First-principles data

formula  symmetry  theory  calculated band gap [eV]
In₂AsP  I4̄2d  GW (G0W0@r2SCAN)  0.9
CsOH  Cmc21  optB88-vdW  3.9
Ca₄N₂HBr  R3̄m  r²SCAN  2.6
PdAu₆Ga  I4/mmm  HSE06  0.0